[GGA-PBEsol] UGa₂ (space group #191) (remark: doubtful: the cell's symmetry or starting geometry may have kept it from a lower structure): cell volume = 53.98 Å³, number of formula units Z = 1
[r²SCAN] WMo₂Ni₃Pd₃ (space group #47): cell volume = 242.3 Å³, number of formula units Z = 2
[r²SCAN] NdCuOTe (space group #129): cell volume (Z = 2) = 158.6 Å³
[r²SCAN+rVV10] Rb₂MgSiS₄ (space group #121): cell volume = 397.8 Å³, number of atoms in the cell = 16, volume per atom = 24.86 Å³
[vdW-DF-cx] SrBaNI (space group #164): cell volume (8 atoms) = 227.1 Å³, volume per atom = 28.39 Å³
[GGA-PBE] CuWO3 (space group Pm-3m): cell volume = 58.33 Å³, number of formula units Z = 1
[GGA-PBE] SrLaScO4 (space group Aem2): cell volume = 420.0 Å³, number of atoms in the cell = 28
[GGA-PBE] Heusler Pd₂ZrIn: cell volume (Z = 4) = 291.0 Å³
[r²SCAN] NiRhP (space group #129): cell volume = 71.10 Å³, number of atoms in the cell = 6
[DFT-LDA] PbHgS₂ (space group #160): cell volume (hexagonal axes) = 345.9 Å³, number of formula units Z = 3
[GGA-PBEsol] Rb₂CaPbO₄ (space group #10): cell volume = 132.9 Å³, number of formula units Z = 1
[HSE] ZnBe₃Se₄ (space group #121): cell volume (Z = 2) = 295.0 Å³
[MACE-MPA-0 (machine-learned potential)] ScPdSn (space group #216): cell volume (12 atoms) = 268.0 Å³
[GGA-PBEsol] Co (cobalt) (space group #225): cell volume (4 atoms) = 41.68 Å³
[MACE-MPA-0 (machine-learned potential)] SnSi₅ (space group #6): cell volume (Z = 2) = 272.9 Å³
[r²SCAN] V₅B₆ (space group #141): cell volume (Z = 4) = 379.3 Å³